First-principles data

According to WC, an In dopant on a Ge site (In_{Ge}) (site 4 of 5) in SnGe9 (Cm) (1 out of 27) has a DOS near EF (about ±0.4 eV) of 0.139 states/eV per atom.

According to r2SCAN, Fe4Cu2Al3Ga3 (I4/mmm) has a DOS near EF (about ±0.4 eV) of 0.655 states/eV per atom, a spin polarization near EF of -54.78 % and a maximum local spin moment of 1.934 μ_B.

At the TM level, WMoRh2 (P4/mmm) shows a DOS near EF (about ±0.4 eV) of 0.594 states/eV per atom.

According to HSE06, HfSc2Cu (P4/mmm) has a DOS near EF (about ±0.4 eV) of 0.823 states/eV per atom.